{"compound": "intermetallic Ba3Ag3Al", "space_group": "C2/m", "method": "r2SCAN meta-GGA", "Fermi-level DOS projected onto Ba 5d orbitals (per eV per Ba atom)": 0.88, "Fermi-level DOS projected onto Ag 4d orbitals (per eV per Ag atom)": 0.037, "Fermi-level DOS projected onto Al 3p orbitals (per eV per Al atom)": 0.73}
{"compound": "intermetallic Ba4Au3", "space_group": "R-3m", "method": "r2SCAN meta-GGA", "Fermi-level DOS projected onto Ba 5d orbitals (per eV per Ba atom)": 0.87, "Fermi-level DOS projected onto Au 5d orbitals (per eV per Au atom)": 0.040}
{"compound": "MgRhGa2", "space_group": "P21/c", "method": "r2SCAN meta-GGA", "Fermi-level DOS projected onto Rh 4d orbitals (per eV per Rh atom)": 0.29, "Fermi-level DOS projected onto Ga 4s orbitals (per eV per Ga atom)": 0.033, "Fermi-level DOS projected onto Ga 4p orbitals (per eV per Ga atom)": 0.23}
{"compound": "magnesium scandium sulfide (Mg5ScS6)", "space_group": "C2/m", "method": "r2SCAN meta-GGA", "Fermi-level DOS projected onto Sc 3d orbitals (per eV per Sc atom)": 0.91, "Fermi-level DOS projected onto S 3p orbitals (per eV per S atom)": 0.011}
{"compound": "barium lanthanum telluride (Ba2La3Te6)", "space_group": "C2/m", "method": "r2SCAN+rVV10", "Fermi-level DOS projected onto Ba 5d orbitals (per eV per Ba atom)": 0.43, "Fermi-level DOS projected onto La 5d orbitals (per eV per La atom)": 0.72, "Fermi-level DOS projected onto La 4f orbitals (per eV per La atom)": 0.078, "Fermi-level DOS projected onto Te 5s orbitals (per eV per Te atom)": 0.001, "Fermi-level DOS projected onto Te 5p orbitals (per eV per Te atom)": 0.041}
{"compound": "Ti5As2S", "space_group": "Pbam", "method": "r2SCAN meta-GGA", "Fermi-level DOS projected onto Ti 3d orbitals (per eV per Ti atom)": 0.64, "Fermi-level DOS projected onto As 4s orbitals (per eV per As atom)": 0.005, "Fermi-level DOS projected onto As 4p orbitals (per eV per As atom)": 0.037, "Fermi-level DOS projected onto S 3p orbitals (per eV per S atom)": 0.063}
{"compound": "Mo2Co3Si", "space_group": "P63/mmc", "method": "r2SCAN meta-GGA", "Fermi-level DOS projected onto Mo 4d orbitals (per eV per Mo atom)": 1.14, "Fermi-level DOS projected onto Co 3d orbitals (per eV per Co atom)": 1.05, "Fermi-level DOS projected onto Si 3p orbitals (per eV per Si atom)": 0.15}
{"compound": "intermetallic Y2RhGa3", "space_group": "Cm", "method": "r2SCAN meta-GGA", "Fermi-level DOS projected onto Y 4d orbitals (per eV per Y atom)": 0.79, "Fermi-level DOS projected onto Rh 4d orbitals (per eV per Rh atom)": 0.48, "Fermi-level DOS projected onto Ga 4s orbitals (per eV per Ga atom)": 0.039, "Fermi-level DOS projected onto Ga 4p orbitals (per eV per Ga atom)": 0.37}
{"compound": "lanthanum cobalt iridium nitride (La2CoIrN)", "space_group": "P4/mmm", "method": "r2SCAN meta-GGA", "Fermi-level DOS projected onto La 5d orbitals (per eV per La atom)": 0.17, "Fermi-level DOS projected onto La 4f orbitals (per eV per La atom)": 0.034, "Fermi-level DOS projected onto Co 3d orbitals (per eV per Co atom)": 0.72, "Fermi-level DOS projected onto Ir 5d orbitals (per eV per Ir atom)": 0.35, "Fermi-level DOS projected onto N 2p orbitals (per eV per N atom)": 0.091}
{"compound": "Ta3Mn8Al", "space_group": "P3m1", "method": "r2SCAN meta-GGA", "Fermi-level DOS projected onto Ta 5d orbitals (per eV per Ta atom)": 0.57, "Fermi-level DOS projected onto Mn 3d orbitals (per eV per Mn atom)": 0.52, "Fermi-level DOS projected onto Al 3p orbitals (per eV per Al atom)": 0.12}
{"compound": "LaPd3In2", "space_group": "Pnma", "method": "r2SCAN meta-GGA", "Fermi-level DOS projected onto La 5d orbitals (per eV per La atom)": 0.58, "Fermi-level DOS projected onto La 4f orbitals (per eV per La atom)": 0.061, "Fermi-level DOS projected onto Pd 4d orbitals (per eV per Pd atom)": 0.19, "Fermi-level DOS projected onto In 5s orbitals (per eV per In atom)": 0.076, "Fermi-level DOS projected onto In 5p orbitals (per eV per In atom)": 0.39}
{"compound": "lanthanum germanide (La3Ge7)", "space_group": "Cmmm", "method": "r2SCAN meta-GGA", "Fermi-level DOS projected onto La 5d orbitals (per eV per La atom)": 0.36, "Fermi-level DOS projected onto La 4f orbitals (per eV per La atom)": 0.11, "Fermi-level DOS projected onto Ge 4s orbitals (per eV per Ge atom)": 0.044, "Fermi-level DOS projected onto Ge 4p orbitals (per eV per Ge atom)": 0.39}
{"compound": "Sc3In", "space_group": "Pm-3m", "method": "r2SCAN meta-GGA", "Fermi-level DOS projected onto Sc 3d orbitals (per eV per Sc atom)": 0.67, "Fermi-level DOS projected onto In 5s orbitals (per eV per In atom)": 0.003, "Fermi-level DOS projected onto In 5p orbitals (per eV per In atom)": 0.15}
{"compound": "intermetallic CoBe12", "space_group": "I4/mmm", "method": "r2SCAN meta-GGA", "Fermi-level DOS projected onto Co 3d orbitals (per eV per Co atom)": 0.55}
{"compound": "intermetallic Ca4Ir3", "space_group": "C2/c", "method": "r2SCAN meta-GGA", "Fermi-level DOS projected onto Ca 3d orbitals (per eV per Ca atom)": 0.20, "Fermi-level DOS projected onto Ir 5d orbitals (per eV per Ir atom)": 0.62}
{"compound": "intermetallic Ba2AgZn3", "space_group": "Fmmm", "method": "r2SCAN meta-GGA", "Fermi-level DOS projected onto Ba 5d orbitals (per eV per Ba atom)": 0.92, "Fermi-level DOS projected onto Ag 4d orbitals (per eV per Ag atom)": 0.030, "Fermi-level DOS projected onto Zn 3d orbitals (per eV per Zn atom)": 0.004}